Simulation summary

A-type La2O3, pair made of substitutional Al on the La site and a La vacancy by r²SCAN (remark: the host may rearrange around Al_La–v_La(0); the host may rearrange around Al_La–v_La(-1); Al_La–v_La can rearrange into a lower defect) => transition level above valence band (0/-1) 0.41 eV
Pb2Ti3O8 (space group C2/m), native Ti interstitial by HSE => transition level above valence band (+4/+3) 1.92 eV, transition level below conduction band (+4/+3) 0.89 eV
monoclinic HfO2 (space group P21/c), pair made of substitutional C on the O site and substitutional Ta on the Hf site by HSE => transition level above valence band (-1/-2) 5.52 eV, transition level below conduction band (-1/-2) 0.16 eV
O3-NaRhO2, native Rh interstitial by DD-RSH-CAM => transition level above valence band (+2/+1) 0.86 eV, transition level below conduction band (+2/+1) 3.50 eV, transition level above valence band (+1/0) 2.58 eV, transition level below conduction band (+1/0) 1.77 eV, transition level above valence band (0/-1) 4.12 eV, transition level below conduction band (0/-1) 0.24 eV
HgIn4As4Se (space group R3m), substitutional Mg on the In site, 3a (0, 0, 0.6) by HSE => transition level above valence band (0/-1) 0.03 eV, transition level below conduction band (0/-1) 0.27 eV
YCuSe2 (space group P2/m), Fe on Cu's site by r2SCAN with HSE06 band edges => transition level above valence band (+2/+1) 0.10 eV, transition level below conduction band (+2/+1) 1.51 eV, transition level above valence band (+1/0) 0.90 eV, transition level below conduction band (+1/0) 0.71 eV
wurtzite AlN (space group P63mc), Zr on Al's site next to interstitial H by r²SCAN => transition level above valence band (+2/0) 1.80 eV, transition level above valence band (0/-1) 4.59 eV
scheelite-type KTcO4 (space group I41/a), V on Tc's site by r2SCAN with HSE06 band edges => transition level above valence band (-1/-2) 4.69 eV
cubic In2O3, In vacancy, Wyckoff position 24d at (0.28, 0, 0.25) by HSE (remark: further charges may be stable) => transition level above valence band (-1/-3) 2.12 eV, transition level below conduction band (-1/-3) 0.48 eV
AgAlSiSe4 (space group I-4), substitutional vanadium on the Al site by HSE => transition level above valence band (+1/0) 0.10 eV, transition level below conduction band (+1/0) 2.84 eV, transition level above valence band (0/-1) 1.68 eV, transition level below conduction band (0/-1) 1.26 eV
Cs2ZrF6 (space group P-3m1), substitutional Cr on the Zr site by r2SCAN with HSE06 band edges => transition level above valence band (-1/-2) 9.07 eV, transition level below conduction band (-1/-2) 0.15 eV
CdGa4As4S (space group R3m), Ga on Cd's site by r2SCAN with HSE06 band edges => transition level above valence band (+1/0) 1.23 eV, transition level below conduction band (+1/0) 0.01 eV
hafnon (HfSiO4), pair made of substitutional B on the Si site and substitutional Y on the Hf site by r²SCAN => transition level above valence band (0/-1) 0.42 eV, transition level above valence band (-1/-2) 0.90 eV
BaZrO3 (space group I4/mcm), substitutional Cl on the O site, 4a (0, 0, 0.25) by r2SCAN with HSE06 band edges (remark: further charges may be stable) => transition level above valence band (+1/0) 4.70 eV, transition level below conduction band (+1/0) 0.00 eV
zinc-blende ZnTe, pair made of substitutional Cl on the Te site and substitutional Cl on the Te site by r²SCAN (remark: the host may rearrange around Cl_Te–Cl_Te(0); the host may rearrange around Cl_Te–Cl_Te(-2)) => transition level above valence band (0/-2) 1.78 eV
BeZnSn2As4 (space group I-4), Sn on the Zn site by r2SCAN with HSE06 band edges (remark: further charges may be stable) => transition level above valence band (+2/+1) 1.01 eV, transition level below conduction band (+2/+1) 0.14 eV
KInBr4 (space group Pnna), Ni on In's site by r2SCAN+rVV10 with HSE06 band edges (remark: further charges may be stable) => transition level above valence band (0/-1) 2.17 eV, transition level below conduction band (0/-1) 1.93 eV
ordered MgSe0.5S0.5 (space group P3m1), interstitial H by HSE => transition level above valence band (+1/-1) 2.37 eV, transition level below conduction band (+1/-1) 1.49 eV
CaFe2O4-type BaLa2O4, interstitial H by r2SCAN with HSE06 band edges (remark: further charges may be stable) => transition level above valence band (+1/-1) 3.21 eV, transition level below conduction band (+1/-1) 1.33 eV
M-type TbTaO4, substitutional Zr on the Tb site by HSE (remark: 4f levels left out) => transition level above valence band (+1/0) 4.99 eV, transition level below conduction band (+1/0) 0.71 eV, transition level above valence band (0/-1) 5.34 eV
Sr6TiO8 (space group Fm-3m), substitutional Nb on the Ti site by DD-RSH-CAM (remark: further charges may be stable) => transition level above valence band (+1/0) 5.06 eV, transition level below conduction band (+1/0) 1.18 eV
Li5ReO6 (space group C2/m), substitutional Mo on the Re site by HSE => transition level above valence band (+3/+1) 1.06 eV, transition level below conduction band (+3/+1) 2.54 eV, transition level above valence band (+1/-1) 1.42 eV, transition level below conduction band (+1/-1) 2.18 eV
half-Heusler YNiSb, Y vacancy by r2SCAN with HSE06 band edges => transition level above valence band (0/-1) 0.13 eV, transition level below conduction band (0/-1) 0.31 eV, transition level above valence band (-1/-2) 0.31 eV, transition level below conduction band (-1/-2) 0.13 eV
SrCuSeF (space group P4/nmm), Cu vacancy by r2SCAN with HSE06 band edges => transition level above valence band (0/-1) 0.11 eV, transition level below conduction band (0/-1) 2.38 eV